DFT results

formula & symmetry & system & theory & remark & minimum site-exchange energy of two unlike atoms [eV] \\
\hline
CaZn2 & P63/mmc & - & r²SCAN & - & 1.81 \\
VFeAs₂ & P2₁/m, No. 11 & elements: metals & r²SCAN & - & 0.23 \\
Hf2N2Te & P-3m1 & elements: metals & r²SCAN & another defect is cheaper & 10.49 \\
Ni₃Pt₄ & R3, No. 146 & - & r²SCAN & - & -0.08 \\
Cr23C6-type Co₂₃B₆ & - & - & r²SCAN & - & 1.26 \\
Mn₄Fe₃In₂ & P-1, No. 2 & - & r²SCAN & - & 0.01 \\